DFT results

Compound	Space group	Method	Result
Ti6NbMoCo4	I4/mmm	r²SCAN	unit cell volume (Z = 2) 337.5 Å³
orthorhombic RbGeI3 (rubidium germanium triiodide)	P212121, No. 19	r²SCAN+rVV10	conventional cell volume (Z = 4) 763.6 Å³; volume per atom 38.18 Å³
tetragonal FeRu2	I4/mmm, No. 139	PET-OMat-S (machine-learned potential)	cell volume V (Z = 2) 76.50 Å³
monoclinic NbSnS2Se2	P2/m, No. 10	PBE+D3(BJ)	volume of the conventional unit cell (Z = 1) 135.3 Å³; volume per atom 22.54 Å³
tetragonal CeMoSi	P4/nmm, No. 129	PBEsol	cell volume V 116.3 Å³; number of formula units Z 2
BaIn2Cl6	R-3	PBEsol	unit cell volume (hexagonal axes) 1018 Å³; number of formula units Z 3
tetragonal ScGaN2	P4/mmm, No. 123	PBEsol	cell volume V 41.70 Å³; number of formula units Z 1
tetragonal Pb2HfTiO6	P4/mmm, No. 123	PBE	unit-cell volume 133.6 Å³; number of formula units Z 1; volume per atom 13.36 Å³
trigonal CsNbO2F2	P31m, No. 157	r²SCAN+rVV10	cell volume V (18 atoms) 318.4 Å³
tetragonal K2AuH5	I4mm, No. 107	r²SCAN	unit cell volume 275.4 Å³; number of formula units Z 2; volume per atom 17.21 Å³
cubic Ca3Ir4Ga4	I-43m, No. 217	r²SCAN	unit cell volume 442.0 Å³; number of atoms in the cell 22
tetragonal CsNaMnCl4Br2	I-4m2, No. 119	PBEsol	volume of the unit cell (Z = 2) 491.2 Å³
tetragonal Ti2O (dititanium monoxide)	P42/mnm, No. 136	PBEsol	unit cell volume 71.77 Å³; number of atoms in the cell 6
rock-salt calcium monotelluride	-	r²SCAN+D3(BJ)-ATM	cell volume V (Z = 4) 255.1 Å³
tetragonal Cs2ClF	P4/mmm, No. 123	LDA	cell volume (Z = 1) 131.2 Å³; volume per atom 32.79 Å³
tetragonal ScNbO4 (scandium orthoniobate)	P-4m2, No. 115	LDA	unit cell volume 60.15 Å³; number of formula units Z 1; volume per atom 10.02 Å³
Ca5Ru	I4/m	r²SCAN+rVV10	unit cell volume (12 atoms) 427.2 Å³; volume per atom 35.60 Å³
SrSbO3	P21/c	HSE06	unit-cell volume (Z = 4) 284.8 Å³
monoclinic Cu2HgSnSe3S	Cm, No. 8	HSE06	unit cell volume (Z = 2) 384.8 Å³; volume per atom 24.05 Å³
rhombohedral BaZrO3 (barium zirconium oxide)	R-3, No. 148	PET-OMat-S (machine-learned potential)	volume of the conventional unit cell (hexagonal axes, Z = 6) 504.5 Å³; volume per atom 16.82 Å³
tetragonal Ru2NiGa	P4/mmm, No. 123	PBEsol	cell volume V 50.53 Å³; number of atoms in the cell 4
orthorhombic Ni2Pt	Cmcm, No. 63	r²SCAN	volume of the conventional unit cell (12 atoms) 147.5 Å³
monoclinic BaCu(TeO3)2	C2/c, No. 15	r²SCAN+U	unit cell volume 715.2 Å³; number of formula units Z 4
tetragonal Zr2SiP3	P-4m2, No. 115	LDA	cell volume 96.30 Å³; number of formula units Z 1